Computed values

1. RaPtBiO6 (space group P312, trigonal), V_O^0, supercell size: 27 atoms: r2SCAN+rVV10 near-Fermi-level density of states (DOS, window half-width ≈ 0.4 eV) 0.517 states/eV per atom
2. rock-salt cadmium oxide, Ni_Cd, substituted fraction x = 1/16: HISS near-Fermi-level density of states (DOS, window half-width ≈ 0.4 eV) 0.000 states/eV per atom, cell spin magnetic moment 2 μB, largest atomic spin magnetic moment 1.788 μB
3. LaRh6In5 (space group Cmmm, orthorhombic), V_Rh^0 (13-fold site), supercell size: 36 atoms: HISS near-Fermi-level density of states (DOS, window half-width ≈ 0.4 eV) 0.283 states/eV per atom
4. infinite-layer SrCuO2 (space group P4/mmm), Al substituting for Cu, 8.33% Al: r²SCAN near-Fermi-level density of states (DOS, window half-width ≈ 0.4 eV) 0.164 states/eV per atom
5. ordered RuGe0.25Si0.75 (space group P4/mmm, tetragonal), In_Ge, substituted fraction x = 1/4: r2SCAN+SOC near-Fermi-level density of states (DOS, window half-width ≈ 0.4 eV) 0.190 states/eV per atom
6. ScZrN2 (space group P4/mmm): r2SCAN-L near-Fermi-level density of states (DOS, window half-width ≈ 0.4 eV) 0.232 states/eV per atom
7. MgHfZr (space group P2/m), 1 + 1 superlattice: HSE03 near-Fermi-level density of states (DOS, window half-width ≈ 0.4 eV) 0.518 states/eV per atom
8. Mo2RhPt (space group Pmm2), neutral Pt-on-Rh antisite, 32-atom cell: r²SCAN near-Fermi-level density of states (DOS, window half-width ≈ 0.4 eV) 0.586 states/eV per atom
9. TiMo3Se2Te6 (space group P3m1, trigonal): HSE06 near-Fermi-level density of states (DOS, window half-width ≈ 0.4 eV) 0.114 states/eV per atom
10. Au7GaSn2Sb2 (space group I4/mmm, tetragonal), V_Au^0 (10-fold site), supercell size: 24 atoms: r²SCAN near-Fermi-level density of states (DOS, window half-width ≈ 0.4 eV) 0.410 states/eV per atom
11. ZrV2WN2 (space group I-4m2): HSE12s near-Fermi-level density of states (DOS, window half-width ≈ 0.4 eV) 0.371 states/eV per atom
12. ordered Mg0.25Zn0.75Pd (space group P4/mmm, tetragonal): r2SCAN+SOC near-Fermi-level density of states (DOS, window half-width ≈ 0.4 eV) 0.249 states/eV per atom
13. Ca3Sc2HfAs6 (space group C2/m, monoclinic): PBEsol near-Fermi-level density of states (DOS, window half-width ≈ 0.4 eV) 0.435 states/eV per atom, G_Hill 33.26 GPa, modulus of elasticity (Hill average) 86.07 GPa, Hill-averaged Poisson ratio 0.294, v_L (polycrystal) 4.688 km s⁻¹, polycrystalline shear wave velocity 2.533 km s⁻¹
14. HfPd2In (space group P4/mmm): PBEsol near-Fermi-level density of states (DOS, window half-width ≈ 0.4 eV) 0.502 states/eV per atom
15. L12 CrPt3 (space group Pm-3m): rVV10 near-Fermi-level density of states (DOS, window half-width ≈ 0.4 eV) 1.104 states/eV per atom, spin polarization ratio near the Fermi energy 59.79 %, largest atomic spin magnetic moment 2.704 μB [lab value: ordered moment = 2.22 μB (for Cr, 300 K, ordered alloy)]
16. ZrTiAs2 (space group P63mc): vdW-DF3-opt2 near-Fermi-level density of states (DOS, window half-width ≈ 0.4 eV) 0.461 states/eV per atom
17. Ni3Fe (space group Cm, monoclinic), V_Ni^0 (site 2 of 4), supercell size: 32 atoms: PBEsol near-Fermi-level density of states (DOS, window half-width ≈ 0.4 eV) 1.075 states/eV per atom, spin polarization ratio near the Fermi energy -57.80 %, cell spin magnetic moment 35.89 μB, largest atomic spin magnetic moment 2.723 μB
18. Hf4AuZnC2 (space group P-6m2), neutral Zn-on-Hf antisite (site 1 of 2), 32-atom cell: HSE06 near-Fermi-level density of states (DOS, window half-width ≈ 0.4 eV) 0.469 states/eV per atom
19. SnAl2GeP4 (space group Amm2), Amm2 order with 100% unlike pairs: r²SCAN near-Fermi-level density of states (DOS, window half-width ≈ 0.4 eV) 0.219 states/eV per atom, ΔE vs. Fmm2 order 8.791 meV/atom
20. Ta2Sn3SSe9 (space group P3m1, trigonal): r2SCAN+rVV10 near-Fermi-level density of states (DOS, window half-width ≈ 0.4 eV) 0.275 states/eV per atom
21. VMoS4 (space group C2/m, monoclinic): LDA near-Fermi-level density of states (DOS, window half-width ≈ 0.4 eV) 0.576 states/eV per atom
22. La2Pt8NiPd (space group P-6m2, hexagonal): WC near-Fermi-level density of states (DOS, window half-width ≈ 0.4 eV) 0.733 states/eV per atom
23. VCo4Ga3 (space group Cmmm, orthorhombic), ordered Cmmm structure with 42% unlike-atom pairs: r2SCAN+rVV10 near-Fermi-level density of states (DOS, window half-width ≈ 0.4 eV) 0.440 states/eV per atom, spin polarization ratio near the Fermi energy 32.20 %, largest atomic spin magnetic moment 0.842 μB
24. Nb2Cr3Fe (space group R-3m, rhombohedral), Mo_Nb, substituted fraction x = 1/8: TM near-Fermi-level density of states (DOS, window half-width ≈ 0.4 eV) 1.079 states/eV per atom, spin polarization ratio near the Fermi energy 11.96 %, cell spin magnetic moment 11.25 μB, largest atomic spin magnetic moment 1.879 μB
25. Pt10InPb (space group Pmmm): SOGGA near-Fermi-level density of states (DOS, window half-width ≈ 0.4 eV) 0.869 states/eV per atom
26. Ga3B3As4Bi2 (space group P3m1, trigonal), lattice fixed to that of Ga3B3As4Sb2: r²SCAN near-Fermi-level density of states (DOS, window half-width ≈ 0.4 eV) 0.136 states/eV per atom
27. CrTe5 (space group Cmcm, orthorhombic): HSE06 near-Fermi-level density of states (DOS, window half-width ≈ 0.4 eV) 0.309 states/eV per atom, spin polarization ratio near the Fermi energy 63.85 %, largest atomic spin magnetic moment 3.410 μB
28. TiMo2Si2C5 (space group R3m), V substituting for Ti, 1 in 4: r²SCAN near-Fermi-level density of states (DOS, window half-width ≈ 0.4 eV) 0.361 states/eV per atom
29. HfTiS2Se2 (space group C2/m, monoclinic), V_S^0, supercell size: 36 atoms: rVV10 near-Fermi-level density of states (DOS, window half-width ≈ 0.4 eV) 0.463 states/eV per atom
30. HfZrCTe (space group P-3m1), W substituting for Hf, 1 in 8: BEEF-vdW near-Fermi-level density of states (DOS, window half-width ≈ 0.4 eV) 0.299 states/eV per atom
31. Au2In3Sb (space group P-4m2), Pb substituting for In (site 3 of 3), 16.7% Pb: PBEsol near-Fermi-level density of states (DOS, window half-width ≈ 0.4 eV) 0.370 states/eV per atom
32. Pt2BiN3 (space group P21): vdW-DF3-opt2 near-Fermi-level density of states (DOS, window half-width ≈ 0.4 eV) 0.290 states/eV per atom